DFT results

At the MS2 level, tetragonal KO4Cl (I-42m, No. 121) shows a unit cell volume of 206.5 Å³ and a number of formula units Z of 2.
At the rev-vdW-DF2 level, orthorhombic SrAlGaPo4 (I222, No. 23) shows a unit cell volume (Z = 2) of 506.7 Å³.
At the r2SCAN level, tetragonal K2MgPdF6 (P4/mmm, No. 123) shows a unit cell volume of 284.0 Å³ and a number of atoms in the cell of 20.
According to CHGNet 0.3.0 (machine-learned potential), K2WOF4 (Cmcm) has a unit cell volume (Z = 4) of 593.5 Å³ and a volume per atom of 18.55 Å³.